First-principles data

Formula & Space group & System & Theory & Result & experiment \\
\hline
NbBeB & Pmma & - & r²SCAN & density 6.17 g/cm³; energy above competing phases 90 meV/atom; cohesive energy 6.10 eV/atom; states at Fermi level 0.12 per eV per atom & - \\
Hg2SCN & C2/m & - & r2SCAN+D4 & density 6.89 g/cm³; energy above competing phases 327 meV/atom & - \\
VAu5Ga2 & Pmc2_1 & - & r²SCAN & density 14.34 g/cm³; cohesive energy 3.54 eV/atom; states at Fermi level 0.36 per eV per atom & - \\
La2TaON3 & I4mm & - & PBEsol & density 8.38 g/cm³ & - \\
CsNaTe & P4/nmm & - & r2SCAN+rVV10 & density 3.97 g/cm³; energy above competing phases -51 meV/atom; cohesive energy 2.71 eV/atom & - \\
zinc monoselenide & - & -2.4% isotropic strain within the (001) plane & PBEsol & density 5.484 g/cm³; mean distance to the nearest neighbour 2.423 Å; shortest distance from Zn to its first shell of neighbours 2.423 Å; longest distance from Zn to its first shell of neighbours 2.423 Å; strain normal to the (001) plane 2.847 % & unstrained ZnSe (F-43m): density = 5.27 g/cm³ (300 K) \\
YCo2 & Cmcm & - & PBE & density 6.93 g/cm³; energy above competing phases 57 meV/atom; cohesive energy 4.87 eV/atom; states at Fermi level 1.09 per eV per atom & - \\
Ba3TeO4Br2 & Amm2 & - & r2SCAN+rVV10 & density 5.39 g/cm³; energy above competing phases 19 meV/atom; cohesive energy 4.83 eV/atom & - \\
VPSe3 & P312 & - & r2SCAN+rVV10 & density 4.97 g/cm³; energy above competing phases 68 meV/atom; cohesive energy 3.85 eV/atom & - \\
Mn3Br7 & P-1 & - & r2SCAN+U+rVV10 & density 4.41 g/cm³; energy above competing phases 68 meV/atom; states at Fermi level 0.19 per eV per atom & - \\
Tl2SnF6 & Fm-3m & - & r2SCAN+rVV10 & density 6.83 g/cm³; cohesive energy 3.95 eV/atom & - \\
In3PbBi & I4mm & - & r²SCAN & density 7.45 g/cm³; cohesive energy 2.30 eV/atom; states at Fermi level 0.442 per eV per atom & - \\
Co2H & Pnnm & - & r²SCAN & density 8.49 g/cm³; energy above competing phases 67 meV/atom; cohesive energy 3.86 eV/atom; states at Fermi level 0.51 per eV per atom & - \\
ThRhGeH & P-6m2 & - & r²SCAN & density 10.51 g/cm³; energy above competing phases 3 meV/atom; cohesive energy 5.25 eV/atom; states at Fermi level 0.47 per eV per atom & - \\
YCoTe & F-43m & - & r²SCAN & density 7.44 g/cm³; cohesive energy 4.42 eV/atom & - \\
nickel digermanide & Fm-3m & - & r2SCAN+rVV10 & density 7.46 g/cm³; energy above competing phases 57 meV/atom; cohesive energy 4.48 eV/atom; states at Fermi level 0.33 per eV per atom & - \\
CaS2O7 & P21 & - & r²SCAN & density 2.14 g/cm³; energy above competing phases -3 meV/atom; cohesive energy 4.71 eV/atom & - \\
YHfSbO6 & P312 & - & r²SCAN & density 6.77 g/cm³; energy above competing phases 74 meV/atom; cohesive energy 6.29 eV/atom & - \\
CrB2O4 & I-4 & - & r2SCAN+U & density 3.77 g/cm³; energy above competing phases 111 meV/atom & - \\
BaCo2O4 & Ama2 & - & r2SCAN+U & density 4.91 g/cm³ & - \\
CsAu4 & P-6m2 & - & r²SCAN & density 11.95 g/cm³; energy above competing phases 104 meV/atom; states at Fermi level 0.23 per eV per atom & - \\
YPd2Ge & Pnma & - & r²SCAN & density 8.53 g/cm³; energy above competing phases -14 meV/atom; cohesive energy 4.99 eV/atom; states at Fermi level 0.34 per eV per atom & - \\
Cs2Li2TiO4 & P-1 & - & r²SCAN & density 4.23 g/cm³; energy above competing phases -14 meV/atom; cohesive energy 4.71 eV/atom & - \\
BaCdHf2Se6 & P-31m & - & r2SCAN+rVV10 & density 6.09 g/cm³; cohesive energy 4.83 eV/atom & - \\
ThNiP & P6_3/mmc & - & r²SCAN & density 9.72 g/cm³; energy above competing phases -47 meV/atom; cohesive energy 5.96 eV/atom; states at Fermi level 0.49 per eV per atom & - \\
La3Pd3In3H2 & P-62m & no spin & r²SCAN & density 8.02 g/cm³; cohesive energy 4.06 eV/atom; states at Fermi level 0.703 per eV per atom & - \\
La3CuSnSe7 & P6_3 & - & r²SCAN & density 5.97 g/cm³; energy above competing phases -32 meV/atom; cohesive energy 4.70 eV/atom & density = 6.1208 g/cm³ (hexagonal, calculated from X-ray cell) \\
AcRh6GaGe3 & P-6m2 & - & r²SCAN & density 10.64 g/cm³; energy above competing phases 26 meV/atom; cohesive energy 5.32 eV/atom; states at Fermi level 0.39 per eV per atom & - \\
KMgBrCl2 & P4/mmm & - & r²SCAN & density 2.70 g/cm³; energy above competing phases 37 meV/atom & - \\
ScTiVH7 & Cmcm & - & r²SCAN & density 3.64 g/cm³; cohesive energy 3.41 eV/atom; states at Fermi level 0.244 per eV per atom & - \\
caesium tetrachloroferrate(III) & Cmcm & - & r2SCAN+U+rVV10 & density 3.07 g/cm³ & CsFeCl4 (BaSO4 type, Pnma): density = 2.74 g/cm³ (single crystal) \\
thallous hexafluorophosphate & R-3m & - & r2SCAN+rVV10 & density 5.14 g/cm³; energy above competing phases 5 meV/atom; cohesive energy 4.13 eV/atom & TlPF6 (cubic, Fm-3m): density = 4.6 g/cm³ \\